Cs2NaNiBr6 (P-3m1) by r²SCAN+U+rVV10 => energy above hull (E_hull) 73 meV atom⁻¹, DOS(EF) 0.24 per eV per atom, bare Sommerfeld coefficient 5.6 mJ/(mol K²), mass per unit volume 4.38 g/cm³
La3Co3Sb (P21/m) by r²SCAN => energy above hull (E_hull) 124 meV atom⁻¹, energy of cohesion 4.44 eV atom⁻¹, DOS(EF) 0.66 per eV per atom, bare Sommerfeld coefficient 10.92 mJ/(mol K²), mass per unit volume 6.82 g/cm³, spin-orbit-corrected formation energy per atom -0.369 eV atom⁻¹
tetragonal BaFeRuAs2 (I-4m2) by r²SCAN => energy above hull (E_hull) 58 meV atom⁻¹, energy of cohesion 4.44 eV atom⁻¹, DOS(EF) 0.21 per eV per atom, bare Sommerfeld coefficient 2.50 mJ/(mol K²), mass per unit volume 6.97 g/cm³
monoclinic La2Be2O5 (C2/c) by r²SCAN, harmonic => upper-to-lower edge frequency ratio of the lowest phonon band gap (r2SCAN, 1 if no gap) 1, phonon zero-point energy computed with the r2SCAN functional 75.8 meV atom⁻¹, DFT (r2SCAN) vibrational entropy at T = 298 K 164.7 J/(mol K)